Q: What does DFT-r2SCAN give for tetragonal MoTi₄Se₄ (I4/m)?
A: The average interband contribution to Im(ε) in the 800–2500 nm range is 32.

Task: estimate the DFT-r2SCAN result for hexagonal Ti₅SiSb₃ (P6₃/mcm).
Answer: average interband contribution to Im(ε) in the 800–2500 nm range 44

Q: What does DFT-r2SCAN give for monoclinic PtRuTi (Cm)?
A: The average interband contribution to Im(ε) in the 800–2500 nm range is 43.

Q: What does DFT-r2SCAN give for hexagonal Nb₂SiC (P6₃/mmc)?
A: The average interband contribution to Im(ε) in the 800–2500 nm range is 26.

Q: What does DFT-r2SCAN give for Nb2Ru5GeB2 (P4/mbm)?
A: The average interband contribution to Im(ε) in the 800–2500 nm range is 16.

Q: What does DFT-r2SCAN give for Co2Pt (Cmcm)?
A: The average interband contribution to Im(ε) in the 800–2500 nm range is 47.

Task: estimate the DFT-r2SCAN result for orthorhombic Pt₈Sr₂P (Amm2).
Answer: average interband contribution to Im(ε) in the 800–2500 nm range 44

Q: What does DFT-r2SCAN give for rhombohedral Pt₉La₂Ba (R3̄m)?
A: The average interband contribution to Im(ε) in the 800–2500 nm range is 39.

Task: estimate the DFT-r2SCAN result for hexagonal PbCuHo (P6₃mc).
Answer: average interband contribution to Im(ε) in the 800–2500 nm range 13

Q: What does DFT-r2SCAN give for orthorhombic Zn₂Ir₃Si (Cmmm)?
A: The average interband contribution to Im(ε) in the 800–2500 nm range is 16.

Q: What does DFT-r2SCAN give for tetragonal GaZn₄Y₅ (P4/mmm)?
A: The average interband contribution to Im(ε) in the 800–2500 nm range is 16.

Q: What does DFT-r2SCAN give for orthorhombic WSc₃C₃ (Cmcm)?
A: The average interband contribution to Im(ε) in the 800–2500 nm range is 14.